First-principles data

r²SCAN+U run on CaCrF5 [C2/c] finished: constant-volume heat capacity (Cv, 50 K) = 26.6 J/(mol K), constant-volume heat capacity (Cv, 100 K) = 69.3 J/(mol K), constant-volume heat capacity (Cv, 200 K) = 121.1 J/(mol K), constant-volume heat capacity (Cv, 298 K) = 144.2 J/(mol K), constant-volume heat capacity (Cv, 600 K) = 165.9 J/(mol K), constant-volume heat capacity (Cv, 1000 K) = 171.5 J/(mol K)
r²SCAN+rVV10 run on Ni2PtS6 [C2/m, monoclinic] finished: constant-volume heat capacity (Cv, 50 K) = 27.9 J/(mol K), constant-volume heat capacity (Cv, 100 K) = 86.4 J/(mol K), constant-volume heat capacity (Cv, 200 K) = 166.5 J/(mol K), constant-volume heat capacity (Cv, 298 K) = 194.4 J/(mol K), constant-volume heat capacity (Cv, 600 K) = 216.9 J/(mol K), constant-volume heat capacity (Cv, 1000 K) = 221.4 J/(mol K)
r2SCAN meta-GGA run on GeO2 [I-42d, tetragonal] finished: constant-volume heat capacity (Cv, 50 K) = 9.9 J/(mol K), constant-volume heat capacity (Cv, 100 K) = 23.1 J/(mol K), constant-volume heat capacity (Cv, 200 K) = 41.1 J/(mol K), constant-volume heat capacity (Cv, 298 K) = 52.2 J/(mol K), constant-volume heat capacity (Cv, 600 K) = 66.6 J/(mol K), constant-volume heat capacity (Cv, 1000 K) = 71.4 J/(mol K); vs experimental value: GeO2 (hexagonal, P3121): heat capacity 52.1 J/(mol K)
r²SCAN+U run on CuMoF6 [P-1] finished: constant-volume heat capacity (Cv, 50 K) = 34.4 J/(mol K), constant-volume heat capacity (Cv, 100 K) = 84.8 J/(mol K), constant-volume heat capacity (Cv, 200 K) = 140.8 J/(mol K), constant-volume heat capacity (Cv, 298 K) = 166.4 J/(mol K), constant-volume heat capacity (Cv, 600 K) = 189.6 J/(mol K), constant-volume heat capacity (Cv, 1000 K) = 196.0 J/(mol K)
r2SCAN meta-GGA run on InGaS3 [P61, hexagonal] finished: constant-volume heat capacity (Cv, 50 K) = 31.5 J/(mol K), constant-volume heat capacity (Cv, 100 K) = 65.0 J/(mol K), constant-volume heat capacity (Cv, 200 K) = 100.5 J/(mol K), constant-volume heat capacity (Cv, 298 K) = 112.5 J/(mol K), constant-volume heat capacity (Cv, 600 K) = 121.5 J/(mol K), constant-volume heat capacity (Cv, 1000 K) = 123.5 J/(mol K)
r2SCAN meta-GGA run on TlBa2NbO6 [I4/m, tetragonal] finished: constant-volume heat capacity (Cv, 50 K) = 58 J/(mol K), constant-volume heat capacity (Cv, 100 K) = 119 J/(mol K), constant-volume heat capacity (Cv, 200 K) = 183 J/(mol K), constant-volume heat capacity (Cv, 298 K) = 211 J/(mol K), constant-volume heat capacity (Cv, 600 K) = 238 J/(mol K), constant-volume heat capacity (Cv, 1000 K) = 245 J/(mol K)
r2SCAN meta-GGA run on Sr3CaO4 [Cmmm] finished: constant-volume heat capacity (Cv, 50 K) = 31.2 J/(mol K), constant-volume heat capacity (Cv, 100 K) = 92.0 J/(mol K), constant-volume heat capacity (Cv, 200 K) = 155.2 J/(mol K), constant-volume heat capacity (Cv, 298 K) = 176.8 J/(mol K), constant-volume heat capacity (Cv, 600 K) = 193.6 J/(mol K), constant-volume heat capacity (Cv, 1000 K) = 197.6 J/(mol K)
r2SCAN meta-GGA run on pyrochlore Nd2Ru2O7 finished: constant-volume heat capacity (Cv, 50 K) = 34 J/(mol K), constant-volume heat capacity (Cv, 100 K) = 87 J/(mol K), constant-volume heat capacity (Cv, 200 K) = 173 J/(mol K), constant-volume heat capacity (Cv, 298 K) = 216 J/(mol K), constant-volume heat capacity (Cv, 600 K) = 257 J/(mol K), constant-volume heat capacity (Cv, 1000 K) = 268 J/(mol K)
r2SCAN meta-GGA run on Na2MoO3(SeO3) [P213] finished: constant-volume heat capacity (Cv, 50 K) = 41 J/(mol K), constant-volume heat capacity (Cv, 100 K) = 97 J/(mol K), constant-volume heat capacity (Cv, 200 K) = 159 J/(mol K), constant-volume heat capacity (Cv, 298 K) = 191 J/(mol K), constant-volume heat capacity (Cv, 600 K) = 229 J/(mol K), constant-volume heat capacity (Cv, 1000 K) = 242 J/(mol K)
r2SCAN meta-GGA run on Cs2SnGe3O9 [P63/m, hexagonal] finished: constant-volume heat capacity (Cv, 50 K) = 76 J/(mol K), constant-volume heat capacity (Cv, 100 K) = 150 J/(mol K), constant-volume heat capacity (Cv, 200 K) = 237 J/(mol K), constant-volume heat capacity (Cv, 298 K) = 285 J/(mol K), constant-volume heat capacity (Cv, 600 K) = 344 J/(mol K), constant-volume heat capacity (Cv, 1000 K) = 362 J/(mol K)
r2SCAN meta-GGA run on fergusonite HoNbO4 finished: constant-volume heat capacity (Cv, 50 K) = 18.0 J/(mol K), constant-volume heat capacity (Cv, 100 K) = 48.6 J/(mol K), constant-volume heat capacity (Cv, 200 K) = 90.6 J/(mol K), constant-volume heat capacity (Cv, 298 K) = 113.4 J/(mol K), constant-volume heat capacity (Cv, 600 K) = 138.0 J/(mol K), constant-volume heat capacity (Cv, 1000 K) = 145.2 J/(mol K)
r2SCAN meta-GGA run on La3AlCrS7 [P21, monoclinic] finished: constant-volume heat capacity (Cv, 50 K) = 74 J/(mol K), constant-volume heat capacity (Cv, 100 K) = 167 J/(mol K), constant-volume heat capacity (Cv, 200 K) = 247 J/(mol K), constant-volume heat capacity (Cv, 298 K) = 272 J/(mol K), constant-volume heat capacity (Cv, 600 K) = 292 J/(mol K), constant-volume heat capacity (Cv, 1000 K) = 296 J/(mol K)